DFT results

| formula | symmetry | case | functional | remark | result |
|---|---|---|---|---|---|
| Co2AlSi2 | P-3m1 | - | PBEsol+DMFT | - | largest lasting moment of a d shell in the paramagnet 0.057 μB; largest instantaneous moment of a d shell 1.284 μB; mass enhancement of the quasiparticles 1.182 |
| FeSn(BO3)2 | P-1, triclinic | 300 K | r2SCAN+U | - | frequency below which heat is carried in 100 nm grains (50%) 109 cm-1; frequency below which heat is carried in 100 nm grains (90%) 265 cm-1 |
| Be2SnSiP4 | I-4, tetragonal | - | DFT-r2SCAN | - | electron Frohlich coupling 0.166; electron polaron binding 8.2 meV; electron polaron mass 0.35 m_e; hole Frohlich coupling 0.169; hole polaron binding 8.3 meV; hole polaron mass 0.34 m_e |
| Co4ZrTaSi4 | Cmmm, orthorhombic | under biaxial strain of -1.6% in the (001) plane | r2SCAN+SOC | - | volume 12.6 Å³ per atom |
| CsTl2LaI6 | R3 | - | r2SCAN+rVV10 | - | field gradient Vzz (Cs) 3.93 ×10²¹ V/m²; field gradient's asymmetry (Cs) 0.00; quadrupole coupling size (Cs) 0.326 MHz; highest NQR line (Cs) 0.070 MHz; field gradient Vzz (La) -2.06 ×10²¹ V/m²; field gradient's asymmetry (La) 0.00 |
| Mn2FeB6 | P6_3/mmc, hexagonal | - | DFT-r2SCAN | - | density 5.60 g/cm³; energy above competing phases 107 meV/atom; cohesive energy 5.56 eV/atom; states at Fermi level 0.25 per eV per atom |
| RbTlMoBr6 | P-31c, trigonal | - | r2SCAN+U+rVV10 | - | sizes of spin moments (with spin-orbit coupling, Tl) 0.23 μB; sizes of spin moments (with spin-orbit coupling, Mo) 2.22 μB; net spin moment (with spin-orbit coupling) 2.00 μB per formula unit |
| wurtzite ZnSe | P63mc | Zn on Se's site | r2SCAN with HSE06 band edges | - | transition level above valence band (+2/+1) 1.25 eV; transition level below conduction band (+2/+1) 1.21 eV; transition level above valence band (+1/0) 1.46 eV; transition level below conduction band (+1/0) 0.99 eV; transition level above valence band (0/-1) 2.03 eV; transition level below conduction band (0/-1) 0.43 eV |
| CuInO2 (11-20) covered by KMgH3 (110) | - | - | r2SCAN+rVV10 with HSE06 band edges | - | valence offset (film less substrate) -0.34 eV; conduction offset (film less substrate) 1.59 eV |
| Ag9Zn2Ga | P4/mmm | - | DFT-r2SCAN | - | reflectance (450 nm) 81 %; reflectance (550 nm) 84 %; reflectance (633 nm) 86 %; reflectance (650 nm) 87 % |
| Au2AgIn | P4/mmm, tetragonal | - | DFT-PBEsol | without LO-TO splitting | top optical phonon 162 cm⁻¹ |
| CuPt-ordered GaAlAs2 | R3m | holes | HSE06 + SOC | - | Seebeck coefficient at 900 K (doping 1e+18 per cm³) 643 μV/K; Seebeck coefficient at 900 K (doping 1e+19 per cm³) 446 μV/K; Seebeck coefficient at 900 K (doping 1e+20 per cm³) 258 μV/K; Seebeck coefficient at 900 K (doping 1e+21 per cm³) 114 μV/K |